- Ba2In5P5 [Pnma], (001) face, Ba2InP termination above InP, In and P, from the bulk band edges: HSE06 surface electron affinity χ 2.25 eV
- BaMo2O2(P2O7)2 [P2_1/c], (010) face, half a plane of O termination above half a plane of O, MoP, O, O, O, O, P, O, O, Ba, O, O, P, O, O, O, O, MoP, 2 O, 2 O and MoP, from the bulk band edges: r²SCAN+U surface electron affinity χ 4.88 eV
- AgNbSe3 [Cmcm], (100) face, thickness t = 3.5 Å: HSE06 surface electron affinity χ 4.89 eV
- PtOF2, Se incorporated on the F sublattice (2-fold site) in a sheet, site fraction 1/16: PBEsol (remark: doubtful) electron affinity χ 7.14 eV
- Ca2SbF [Cmce], (001) face, Sb termination above Ca, from the bulk band edges: HSE06 surface electron affinity χ 2.59 eV
- NaBOB (NaBC4O8) [Cmcm], (001) face, O termination above O and C, from the bulk band edges: r2SCAN surface electron affinity χ 4.06 eV
- ordered MgSe0.5Te0.5 [R-3m], (11-20) face, thickness t = 10.0 Å: sX-LDA surface electron affinity χ 4.50 eV
- LuNb6Cl18 [R-3], (10-11) surface, ending in Cl over Lu, from the bulk band edges: HSE06 surface electron affinity χ 5.22 eV
- NaNbS2 [P63/mmc], (0001) surface, ending in half a plane of Na over S, from the bulk band edges: r2SCAN (remark: The ionisation energy lies outside the usual range, so it may be wrong) surface electron affinity χ 0.98 eV
- cesium tetrahydroborate (CsBH4), (001)-oriented film, film thickness ~14 Å, plane indexed on the ordered lattice, Cl replacing the outermost H atoms: HISS electron affinity χ 2.77 eV
- ordered GeSe0.75S0.25 [Pmn2_1], (110) face, GeS termination above GeSe, from the bulk band edges: r2SCAN surface electron affinity χ 3.81 eV
- CsEuBr3 [Pnma], (010) surface, ending in Br over Eu, from the bulk band edges: r²SCAN+rVV10 surface electron affinity χ 1.65 eV